First-principles data

With r2SCAN meta-GGA, we obtain for HgPbF6 [R-3, #148] a lowest zone-centre optic mode frequency (negative when imaginary) of 67.31 cm^-1.
With HSE06 hybrid DFT, we obtain for HgZn2Te3 [Imm2, #44] a lowest zone-centre optic mode frequency (negative when imaginary) of 34.33 cm^-1.
With DFT (PBEsol), we obtain for Al5PAsSb3 [Imm2] (at 1 GPa) a lowest zone-centre optic mode frequency (negative when imaginary) of 50.48 cm^-1.
With GFN1-xTB (tight binding), we obtain for Ga6PAs5 [C222, #21] a lowest zone-centre optic mode frequency (negative when imaginary) of 61.01 cm^-1.
Calculations on Ta2WGe2 [P4/mbm, #127] with rev-vdW-DF2 yield a lowest zone-centre optic mode frequency (negative when imaginary) of 56.87 cm^-1.
Calculations on YZr2N3 [P-3m1, #164] with PET-OMat-S (machine-learned potential) yield a lowest zone-centre optic mode frequency (negative when imaginary) of 136.7 cm^-1.
With PET-OMat-S (machine-learned potential), we obtain for NaAlNH [P6_3mc, #186] a lowest zone-centre optic mode frequency (negative when imaginary) of 104.2 cm^-1.
With DFT (PBEsol), we obtain for Mg3Sb2O8 [R-3m] a lowest zone-centre optic mode frequency (negative when imaginary) of 115.0 cm^-1, an average ε_∞ of 3.865, a static refractive index n(0) averaged over directions of 1.966 and a double refraction (n_e − n_o) of 0.091.
Calculations on half-Heusler DyPdBi with PET-OMat-S (machine-learned potential) (remark: not the ground state) yield a lowest zone-centre optic mode frequency (negative when imaginary) of 112.7 cm^-1.
With r2SCAN meta-GGA, we obtain for Ca2SeF2 [P-3m1, #164] a lowest zone-centre optic mode frequency (negative when imaginary) of 151.8 cm^-1, an average ε_∞ of 3.406, a static refractive index n(0) averaged over directions of 1.846 and a double refraction (n_e − n_o) of -0.104.
Calculations on Cr3PtN [Pm-3m, #221] with MACE-MPA-0 (machine-learned potential) (remark: not the ground state) yield a lowest zone-centre optic mode frequency (negative when imaginary) of 84.03 cm^-1.
With HSE06 hybrid DFT, we obtain for Cd3ZnO4 [P-43m] a lowest zone-centre optic mode frequency (negative when imaginary) of 83.69 cm^-1.
Calculations on TaO2 [P-3m1, #164] with r2SCAN+D3(BJ) yield a lowest zone-centre optic mode frequency (negative when imaginary) of 326.8 cm^-1.
Calculations on ordered Ba0.5Ca0.5AgTeF [P4mm, #99] (keeping the BaSrAg2Te2F2 lattice) with DFT (PBEsol) yield a lowest zone-centre optic mode frequency (negative when imaginary) of 41.53 cm^-1.
Calculations on TaCo2In [Fm-3m, #225] with HSE06 hybrid DFT yield a lowest zone-centre optic mode frequency (negative when imaginary) of 148.1 cm^-1.
Calculations on YAuAgMg [F-43m, #216] with PET-OMat-S (machine-learned potential) yield a lowest zone-centre optic mode frequency (negative when imaginary) of 58.53 cm^-1.
Calculations on BiScO2S [P4mm, #99] with BEEF-vdW yield a lowest zone-centre optic mode frequency (negative when imaginary) of 33.07 cm^-1.
With r2SCAN meta-GGA, we obtain for CaAl2Si2O8 [P-3] a lowest zone-centre optic mode frequency (negative when imaginary) of 120.3 cm^-1, a directionally averaged lattice thermal conductivity κ_L at room temperature of 10.49 W/m·K, a 300 K lattice thermal conductivity (LTC) transverse to the c axis of 12.12 W/m·K, a c-axis component of the lattice thermal conductivity tensor at room temperature of 7.228 W/m·K and an isotopically pure lattice thermal conductivity κ_pure at room temperature, averaged over x, y and z of 10.54 W/m·K. In experiments on CaAl2Si2O8 (anorthite, P-1), the thermal conductivity is 1.69 W/(m K) (293 K) and the thermal conductivity is 1.68 W/(m K) (average over directions).
With MACE-MPA-0 (machine-learned potential), we obtain for AgNi5 [Pmmm, #47] (keeping the AgCu5 lattice) a lowest zone-centre optic mode frequency (negative when imaginary) of 80.09 cm^-1.
Calculations on Rb2Zn2OSe2 [C2/m, #12] with DFT (PBEsol) yield a lowest zone-centre optic mode frequency (negative when imaginary) of 68.02 cm^-1, an average ε_∞ of 4.916 and a static refractive index n(0) averaged over directions of 2.217.
With r2SCAN meta-GGA, we obtain for ordered Mg0.4Cd0.6Se0.6Te0.4 [R3m, #160] (-2.4% [0001] uniaxial strain) a lowest zone-centre optic mode frequency (negative when imaginary) of 22.34 cm^-1.
With DFT (PBEsol), we obtain for Na2HgSnSSe3 [Cm, #8] a lowest zone-centre optic mode frequency (negative when imaginary) of 28.63 cm^-1.
With r2SCAN meta-GGA, we obtain for GeSb2Se2Te2 [R-3m, #166] a lowest zone-centre optic mode frequency (negative when imaginary) of -55.52 cm^-1.
Calculations on ZrCl4 [I-42m, #121] (under 4 GPa) with r2SCAN+D3(BJ) yield a lowest zone-centre optic mode frequency (negative when imaginary) of 87.07 cm^-1.
With HISS, we obtain for ordered K2NaP0.5As0.5 [P-6m2, #187] (keeping the K4Na2PSb lattice) a lowest zone-centre optic mode frequency (negative when imaginary) of 60.43 cm^-1.
With r2SCAN meta-GGA, we obtain for Mg2Si [Fm-3m, #225] (-1.2% [001] uniaxial strain) a lowest zone-centre optic mode frequency (negative when imaginary) of 263.2 cm^-1.
Calculations on rhombohedral Se [R-3, #148] (under 8 GPa) with DFT-LDA yield a lowest zone-centre optic mode frequency (negative when imaginary) of 106.5 cm^-1.
Calculations on Mg4Zn2S4TeSe [Cm] (+3% shear strain between [001] and [010]) with HSE06 hybrid DFT yield a lowest zone-centre optic mode frequency (negative when imaginary) of 63.11 cm^-1.
Calculations on bcc SF6 [Im-3m, #229] (under 2 GPa) with DFT-LDA yield a lowest zone-centre optic mode frequency (negative when imaginary) of -72.32 cm^-1.
With DFT (PBEsol), we obtain for AgSnP [R3m, #160] a lowest zone-centre optic mode frequency (negative when imaginary) of 54.70 cm^-1, an average ε_∞ of 11.45 and a static refractive index n(0) averaged over directions of 3.383.
Calculations on Ti2ZrVGe2 [P-4m2, #115] (-1% biaxial strain parallel to (001)) with PET-OMat-S (machine-learned potential) yield a lowest zone-centre optic mode frequency (negative when imaginary) of 107.2 cm^-1.
Calculations on YZrIr2Al [I-4m2, #119] (-1.2% [001] uniaxial strain) with r2SCAN meta-GGA yield a lowest zone-centre optic mode frequency (negative when imaginary) of 84.83 cm^-1.